{"formula": "N₃H₁₂Al₂P₃O₁₂", "sg": "C2/c, No. 15", "xc": "DFT-r2SCAN", "a-axis hole mass mh,a [m_0]": 7.7, "mh* (∥ b) [m_0]": 13}
{"formula": "MgLi₄N₃H₃", "sg": "Imm2, No. 44", "xc": "DFT-r2SCAN", "a-axis hole mass mh,a [m_0]": 0.48, "c-axis hole mass mh,c [m_0]": 1.4, "mh* (∥ b) [m_0]": 7.6}
{"formula": "NbNiCsO₂F₄", "sg": "C2, No. 5", "xc": "r2SCAN+U", "c-axis hole mass mh,c [m_0]": 3.2}
{"formula": "Al₄CaO₇", "sg": "C2/c, No. 15", "xc": "DFT-r2SCAN", "hole band mass in a direction inclined at 17° to [100] [m_0]": 4.2, "mh* (∥ b) [m_0]": 5.5, "hole effective mass at 17° from the c* axis [m_0]": 8.8}
{"formula": "ReCrLaO₆", "sg": "P-31c, No. 163", "xc": "r2SCAN+U", "in-plane (ab) hole effective mass [m_0]": 17, "c-axis hole mass mh,c [m_0]": 9.5}
{"formula": "U₂PaK₂S₆", "sg": "C2/m, No. 12", "xc": "r2SCAN+rVV10", "hole band mass in a direction inclined at 2° to [100] [m_0]": 8.5, "mh* (∥ b) [m_0]": 9.5, "hole effective mass at 2° from the c* axis [m_0]": 48}
{"formula": "AlSeO₄F", "sg": "C2/c, No. 15", "xc": "DFT-r2SCAN", "mh at 8° to the (100) plane normal [m_0]": 2.2, "mh* (∥ b) [m_0]": 2.7, "hole eff. mass (8° from c) [m_0]": 7.1}
{"formula": "SnGe4O9", "sg": "C2", "xc": "DFT-r2SCAN", "mh at 5° to the (100) plane normal [m_0]": 2.0, "mh* (∥ b) [m_0]": 5.5, "hole eff. mass (5° from c) [m_0]": 11}